First-principles data

| Compound | Space group | Functional | Magnetic moment [μB per formula unit] |
|---|---|---|---|
| FeIr2Pd | R-3m | TM | 2.40 |